{"compound": "Sc2FeSi2", "space_group": "C2/m", "method": "DFT (r2SCAN)", "remark": "metallic, and in good metals electrons carry most of the heat", "ratio of bulk modulus to shear modulus": 1.39, "v_l [km/s]": 7.28, "transverse speed of sound [km/s]": 4.40, "average sound speed v_avg [km/s]": 4.87, "Debye temperature [K]": 570, "κ_ph,min [W/mK]": 1.4}
{"compound": "YScN2", "space_group": "R-3m", "method": "DFT (r2SCAN)", "ratio of bulk modulus to shear modulus": 1.34, "v_l [km/s]": 8.50, "transverse speed of sound [km/s]": 5.20, "average sound speed v_avg [km/s]": 5.74, "Debye temperature [K]": 727, "κ_ph,min [W/mK]": 1.9}
{"compound": "YFe2Ga", "space_group": "Pmma", "method": "DFT (r2SCAN)", "remark": "metallic, and in good metals electrons carry most of the heat", "ratio of bulk modulus to shear modulus": 1.62, "v_l [km/s]": 4.97, "transverse speed of sound [km/s]": 2.89, "average sound speed v_avg [km/s]": 3.21, "Debye temperature [K]": 371, "κ_ph,min [W/mK]": 0.90}
{"compound": "Li2AlCrO4", "space_group": "P2/m", "method": "r2SCAN+U", "ratio of bulk modulus to shear modulus": 1.45, "v_l [km/s]": 8.54, "transverse speed of sound [km/s]": 5.12, "average sound speed v_avg [km/s]": 5.66, "Debye temperature [K]": 830, "κ_ph,min [W/mK]": 2.5}
{"compound": "La2Pd6P3", "space_group": "P-62m", "method": "DFT (r2SCAN)", "remark": "metallic, and in good metals electrons carry most of the heat", "ratio of bulk modulus to shear modulus": 2.66, "v_l [km/s]": 4.81, "transverse speed of sound [km/s]": 2.41, "average sound speed v_avg [km/s]": 2.70, "Debye temperature [K]": 306, "κ_ph,min [W/mK]": 0.78}
{"compound": "ordered Cd0.5Zn0.5GeAs2", "space_group": "I-4", "method": "DFT (r2SCAN)", "ratio of bulk modulus to shear modulus": 1.78, "v_l [km/s]": 4.59, "transverse speed of sound [km/s]": 2.60, "average sound speed v_avg [km/s]": 2.89, "Debye temperature [K]": 299, "κ_ph,min [W/mK]": 0.66}
{"compound": "GdAgGe", "space_group": "P-62m", "method": "DFT (r2SCAN)", "remark": "metallic, and in good metals electrons carry most of the heat", "ratio of bulk modulus to shear modulus": 1.67, "v_l [km/s]": 4.22, "transverse speed of sound [km/s]": 2.44, "average sound speed v_avg [km/s]": 2.70, "Debye temperature [K]": 291, "κ_ph,min [W/mK]": 0.66}
{"compound": "ordered Hf1.5Zr0.5CSb", "space_group": "P3m1", "method": "DFT (r2SCAN)", "remark": "metallic, and in good metals electrons carry most of the heat", "ratio of bulk modulus to shear modulus": 2.43, "v_l [km/s]": 4.68, "transverse speed of sound [km/s]": 2.42, "average sound speed v_avg [km/s]": 2.70, "Debye temperature [K]": 310, "κ_ph,min [W/mK]": 0.79}
{"compound": "Ti4VRu5", "space_group": "P4/mmm", "method": "DFT (r2SCAN)", "remark": "metallic, and in good metals electrons carry most of the heat", "ratio of bulk modulus to shear modulus": 2.02, "v_l [km/s]": 6.65, "transverse speed of sound [km/s]": 3.63, "average sound speed v_avg [km/s]": 4.05, "Debye temperature [K]": 498, "κ_ph,min [W/mK]": 1.3}
{"compound": "Mg2Pd5Pt4", "space_group": "P-1", "method": "DFT (r2SCAN)", "remark": "metallic, and in good metals electrons carry most of the heat", "ratio of bulk modulus to shear modulus": 2.85, "v_l [km/s]": 4.40, "transverse speed of sound [km/s]": 2.15, "average sound speed v_avg [km/s]": 2.42, "Debye temperature [K]": 291, "κ_ph,min [W/mK]": 0.79}
{"compound": "CuMnIrO6", "space_group": "C2/c", "method": "r2SCAN+U", "ratio of bulk modulus to shear modulus": 2.10, "v_l [km/s]": 5.66, "transverse speed of sound [km/s]": 3.06, "average sound speed v_avg [km/s]": 3.41, "Debye temperature [K]": 469, "κ_ph,min [W/mK]": 1.4}
{"compound": "C9H10ClNO", "space_group": "P-1", "method": "r2SCAN+rVV10", "ratio of bulk modulus to shear modulus": 2.47, "v_l [km/s]": 3.45, "transverse speed of sound [km/s]": 1.77, "average sound speed v_avg [km/s]": 1.98, "Debye temperature [K]": 280, "κ_ph,min [W/mK]": 0.87}
{"compound": "Sr2ScGaS5", "space_group": "Cmc21", "method": "DFT (r2SCAN)", "ratio of bulk modulus to shear modulus": 1.73, "v_l [km/s]": 5.02, "transverse speed of sound [km/s]": 2.87, "average sound speed v_avg [km/s]": 3.19, "Debye temperature [K]": 334, "κ_ph,min [W/mK]": 0.74}
{"compound": "Ca3ScTa3N8", "space_group": "R-3m", "method": "DFT (r2SCAN)", "ratio of bulk modulus to shear modulus": 1.37, "v_l [km/s]": 7.03, "transverse speed of sound [km/s]": 4.28, "average sound speed v_avg [km/s]": 4.72, "Debye temperature [K]": 601, "κ_ph,min [W/mK]": 1.6}
{"compound": "ZrSnSe4", "space_group": "Imm2", "method": "r2SCAN+rVV10", "ratio of bulk modulus to shear modulus": 1.98, "v_l [km/s]": 2.99, "transverse speed of sound [km/s]": 1.64, "average sound speed v_avg [km/s]": 1.83, "Debye temperature [K]": 183, "κ_ph,min [W/mK]": 0.39}
{"compound": "Ti3Ta2Nb2", "space_group": "C2/m", "method": "DFT (r2SCAN)", "remark": "metallic, and in good metals electrons carry most of the heat", "ratio of bulk modulus to shear modulus": 3.57, "v_l [km/s]": 4.68, "transverse speed of sound [km/s]": 2.11, "average sound speed v_avg [km/s]": 2.38, "Debye temperature [K]": 273, "κ_ph,min [W/mK]": 0.73}
{"compound": "U4FeGa12", "space_group": "Im-3m", "method": "DFT (r2SCAN)", "remark": "metallic, and in good metals electrons carry most of the heat", "ratio of bulk modulus to shear modulus": 1.38, "v_l [km/s]": 4.37, "transverse speed of sound [km/s]": 2.65, "average sound speed v_avg [km/s]": 2.93, "Debye temperature [K]": 330, "κ_ph,min [W/mK]": 0.77}
{"compound": "Sr6Mg23", "space_group": "Fm-3m", "method": "DFT (r2SCAN)", "remark": "metallic, and in good metals electrons carry most of the heat", "ratio of bulk modulus to shear modulus": 1.54, "v_l [km/s]": 5.05, "transverse speed of sound [km/s]": 2.98, "average sound speed v_avg [km/s]": 3.30, "Debye temperature [K]": 322, "κ_ph,min [W/mK]": 0.66}
{"compound": "Mg4Ir2InSn", "space_group": "P-6m2", "method": "DFT (r2SCAN)", "remark": "metallic, and in good metals electrons carry most of the heat", "ratio of bulk modulus to shear modulus": 2.76, "v_l [km/s]": 4.36, "transverse speed of sound [km/s]": 2.16, "average sound speed v_avg [km/s]": 2.42, "Debye temperature [K]": 269, "κ_ph,min [W/mK]": 0.67}
{"compound": "HfRuSi", "space_group": "P-62m", "method": "DFT (r2SCAN)", "remark": "metallic, and in good metals electrons carry most of the heat", "ratio of bulk modulus to shear modulus": 1.84, "v_l [km/s]": 5.79, "transverse speed of sound [km/s]": 3.25, "average sound speed v_avg [km/s]": 3.62, "Debye temperature [K]": 432, "κ_ph,min [W/mK]": 1.1}
{"compound": "CdZnS2", "space_group": "I-42d", "method": "DFT (r2SCAN)", "ratio of bulk modulus to shear modulus": 2.77, "v_l [km/s]": 4.75, "transverse speed of sound [km/s]": 2.35, "average sound speed v_avg [km/s]": 2.63, "Debye temperature [K]": 279, "κ_ph,min [W/mK]": 0.66}
{"compound": "ZrTi5", "space_group": "C2/c", "method": "DFT (r2SCAN)", "remark": "metallic, and in good metals electrons carry most of the heat", "ratio of bulk modulus to shear modulus": 1.81, "v_l [km/s]": 5.91, "transverse speed of sound [km/s]": 3.33, "average sound speed v_avg [km/s]": 3.71, "Debye temperature [K]": 420, "κ_ph,min [W/mK]": 1.0}
{"compound": "CoReO4", "space_group": "Cmmm", "method": "r2SCAN+U", "ratio of bulk modulus to shear modulus": 2.12, "v_l [km/s]": 6.09, "transverse speed of sound [km/s]": 3.28, "average sound speed v_avg [km/s]": 3.66, "Debye temperature [K]": 493, "κ_ph,min [W/mK]": 1.4}
{"compound": "InZr4S8", "space_group": "F-43m", "method": "DFT (r2SCAN)", "remark": "metallic, and in good metals electrons carry most of the heat", "ratio of bulk modulus to shear modulus": 2.19, "v_l [km/s]": 4.47, "transverse speed of sound [km/s]": 2.38, "average sound speed v_avg [km/s]": 2.66, "Debye temperature [K]": 278, "κ_ph,min [W/mK]": 0.63}
{"compound": "Ca6PdAg5", "space_group": "Cmmm", "method": "DFT (r2SCAN)", "remark": "metallic, and in good metals electrons carry most of the heat", "ratio of bulk modulus to shear modulus": 2.48, "v_l [km/s]": 3.61, "transverse speed of sound [km/s]": 1.85, "average sound speed v_avg [km/s]": 2.07, "Debye temperature [K]": 212, "κ_ph,min [W/mK]": 0.48}
{"compound": "TmBe13", "space_group": "Fm-3c", "method": "DFT (r2SCAN)", "remark": "metallic, and in good metals electrons carry most of the heat", "ratio of bulk modulus to shear modulus": 0.87, "v_l [km/s]": 8.95, "transverse speed of sound [km/s]": 6.03, "average sound speed v_avg [km/s]": 6.58, "Debye temperature [K]": 933, "κ_ph,min [W/mK]": 2.6}
{"compound": "Ba3Se2S", "space_group": "P-3m1", "method": "r2SCAN+rVV10", "ratio of bulk modulus to shear modulus": 1.74, "v_l [km/s]": 3.97, "transverse speed of sound [km/s]": 2.26, "average sound speed v_avg [km/s]": 2.52, "Debye temperature [K]": 229, "κ_ph,min [W/mK]": 0.44}
{"compound": "Mg2In3VS8", "space_group": "R-3m", "method": "DFT (r2SCAN)", "ratio of bulk modulus to shear modulus": 2.66, "v_l [km/s]": 5.43, "transverse speed of sound [km/s]": 2.72, "average sound speed v_avg [km/s]": 3.05, "Debye temperature [K]": 325, "κ_ph,min [W/mK]": 0.78}
{"compound": "Ba3Al2Sn4", "space_group": "C2/m", "method": "DFT (r2SCAN)", "remark": "metallic, and in good metals electrons carry most of the heat", "ratio of bulk modulus to shear modulus": 1.55, "v_l [km/s]": 3.63, "transverse speed of sound [km/s]": 2.14, "average sound speed v_avg [km/s]": 2.37, "Debye temperature [K]": 221, "κ_ph,min [W/mK]": 0.43}
{"compound": "TiMn", "space_group": "Pm-3m", "method": "DFT (r2SCAN)", "remark": "metallic, and in good metals electrons carry most of the heat", "ratio of bulk modulus to shear modulus": 1.55, "v_l [km/s]": 5.07, "transverse speed of sound [km/s]": 2.99, "average sound speed v_avg [km/s]": 3.31, "Debye temperature [K]": 410, "κ_ph,min [W/mK]": 1.1}
{"compound": "Y2ScPd3", "space_group": "P-3m1", "method": "DFT (r2SCAN)", "remark": "metallic, and in good metals electrons carry most of the heat", "ratio of bulk modulus to shear modulus": 3.32, "v_l [km/s]": 4.38, "transverse speed of sound [km/s]": 2.03, "average sound speed v_avg [km/s]": 2.29, "Debye temperature [K]": 249, "κ_ph,min [W/mK]": 0.63}
{"compound": "MgPt(BO3)2", "space_group": "R-3", "method": "DFT (r2SCAN)", "ratio of bulk modulus to shear modulus": 1.80, "v_l [km/s]": 6.88, "transverse speed of sound [km/s]": 3.89, "average sound speed v_avg [km/s]": 4.32, "Debye temperature [K]": 613, "κ_ph,min [W/mK]": 1.9}